First-principles data

HISS run on Sn3Cd2O8 (C2/m) finished: volume of the conventional unit cell (Z = 2) = 347.4 Å³
PET-MAD-S 1.6 (machine-learned potential) run on ordered Mg0.75Zn0.25O (Cmmm) finished: volume of the conventional unit cell (16 atoms) = 150.1 Å³
DFT (LDA) run on tungsten(VI) oxytetrafluoride (P-1) finished: volume of the conventional unit cell (24 atoms) = 312.5 Å³, volume per atom = 13.02 Å³
DFT (LDA) run on titanium trialuminide (Fm-3m) finished: volume of the conventional unit cell = 248.1 Å³, number of formula units Z = 4
r²SCAN+rVV10 run on caustic soda (Cm) finished: volume of the conventional unit cell = 57.42 Å³, number of formula units Z = 2, volume per atom = 9.570 Å³
PET-MAD-S 1.6 (machine-learned potential) run on TaPbO3 (Pm-3m) finished: volume of the conventional unit cell = 66.97 Å³, number of atoms in the cell = 5, volume per atom = 13.39 Å³
r²SCAN+U run on CuB2O4 (R-3) finished: volume of the conventional unit cell (hexagonal axes) = 1046 Å³, number of formula units Z = 18
DFT-r2SCAN run on Al2InMn (P4/mmm) finished: volume of the conventional unit cell = 70.36 Å³, number of formula units Z = 1